Simulation summary

DFT (LDA) gives L12 ZrIr3 (Pm-3m) a unit cell volume of 59.70 Å³, a number of atoms in the cell of 4 and a volume per atom of 14.92 Å³. DFT-r2SCAN gives Cs2PbClBr5 (I4mm) a unit cell volume of 664.7 Å³, a number of atoms in the cell of 18 and a volume per atom of 36.93 Å³. DFT-r2SCAN gives YIr3Sn2 (P6mm) a unit cell volume (Z = 1) of 119.8 Å³. HSEsol gives Nb2O3(CO3)2 (C2/m) a unit cell volume of 350.2 Å³ and a number of formula units Z of 2. DFT-r2SCAN predicts that uranium arsenide (R-3m) has a unit cell volume (hexagonal axes) of 154.1 Å³ and a number of atoms in the cell of 6. r2SCAN+rVV10 predicts that Ac5Np2S12 (C2/m) has a unit cell volume (Z = 2) of 1122 Å³. DFT-PBEsol gives Ta4Nb3 (I4/mmm) a unit cell volume of 246.6 Å³, a number of atoms in the cell of 14 and a volume per atom of 17.61 Å³. DFT-r2SCAN predicts that Zr4PtGa (I422) has a unit cell volume (Z = 2) of 243.3 Å³. DFT-r2SCAN gives K2Cr3As3 (Pm) a unit cell volume (Z = 2) of 385.8 Å³ and a volume per atom of 24.11 Å³. r2SCAN+rVV10 predicts that AcCu3 (R-3m) has a unit cell volume (hexagonal axes, 12 atoms) of 235.1 Å³. r2SCAN+rVV10 gives C18H13BrS (P-1) a unit cell volume (Z = 2) of 672.5 Å³. r2SCAN+U predicts that K4CaMn3F12 (Im-3m) has a unit cell volume of 614.0 Å³, a number of atoms in the cell of 40 and a volume per atom of 15.35 Å³.